Computed values

compound & space group & theory & remark & result \\
\hline
ReMoSe4 & Cmmm & PBEsol & - & unit cell volume 247.3 Å³; number of atoms in the cell 12 \\
MoS4W & P-6m2 & GFN1-xTB (tight binding) & doubtful: it relaxed to a cell whose proportions differ from the given one's by over 8% & unit cell volume (6 atoms) 103.8 Å³ \\
Ag2As3CuSr3 & R32 & PBEsol & - & unit cell volume (hexagonal axes, Z = 3) 637.5 Å³; volume per atom 23.61 Å³ \\
CdAlCl4 & P-1 & SevenNet-l3i5+D3(BJ) (machine-learned potential) & - & unit cell volume (Z = 2) 339.2 Å³ \\